[r²SCAN] AlFe6Ge in P4/mmm: largest atomic moment = 2.59 μB, magnetisation = 1.46 T
[GGA-PBEsol] RhNb3 in Pm-3n, +1% (111) biaxial strain: lowest optical phonon at the zone centre (negative if imaginary) = 104.1 cm⁻¹
[r²SCAN] amorphous B2O3/P2O5-doped SiO2 (6 mol% B2O3 and 3.3 mol% P2O5) (remark: a learned potential made the glass): static dielectric constant = 3.754
[r²SCAN] Mo6ZnN6 in Fm-3m: formation energy = -0.3 eV per atom
[rSCAN] AlMn in Pm-3m (remark: doubtful): volume = 14 Å³ per atom
[r²SCAN] Sn3Ta2Y4C3 in C2/c: mean Bader basin volume (Y) = 15.1 Å³, mean Bader basin volume (Ta) = 15.9 Å³, mean Bader basin volume (Sn) = 30.9 Å³, mean Bader basin volume (C) = 16.2 Å³
[r²SCAN] Pt3Pd4Mg in C2/m: permittivity at 633 nm (ε1) = -14, permittivity at 633 nm (ε2) = 21
[LDA] WMoLiCs3O8 in P3m1 (remark: doubtful: it includes the strain energy of another functional's geometry): formation energy = -2.4 eV per atom
[r²SCAN] CaLaPdGa in Amm2: plasma frequency = 3.36 eV, rms Fermi velocity = 3.65 ×10⁵ m/s, resistivity times mean free path = 16.9 ×10⁻¹⁶ Ω m², lowest plasma frequency = 2.89 eV, highest plasma frequency = 3.61 eV, resistivity times mean free path along best axis = 14.9 ×10⁻¹⁶ Ω m²
[r²SCAN] HfIn3F9 in Cc: distance to the next valence band = 0.00 eV
[r²SCAN] Rh6SrAs4 in P-6m2: shear modulus = 67 GPa, Young's modulus = 178 GPa
[r²SCAN] BaNi2Bi2 in C2/m: elastic constant (C44) = 37.8 GPa, elastic constant (C55) = 24.2 GPa, elastic constant (C66) = 21.0 GPa, elastic constant (C15) = -7.6 GPa, elastic constant (C25) = 3.7 GPa, elastic constant (C35) = -2.0 GPa
[r²SCAN+rVV10] Bi7AgSb24Se48 in Cm: bulk modulus = 27 GPa
[r²SCAN] CaPtGa2 in Cmcm: formation energy = -0.9 eV per atom
[r²SCAN+rVV10] AgAuBr2Cl2 in C2/c: exfoliation energy = 16.1 meV/Å², exfoliation energy = 73 meV/atom, layer ionisation energy = 6.69 eV, layer electron affinity = 5.74 eV
[r²SCAN+U] Ba2Cu2P2Te2O13 in C2/c: energy above hull = 0.0 meV/atom, density = 5.23 g/cm³, formation energy with spin-orbit coupling = -2.131 eV/atom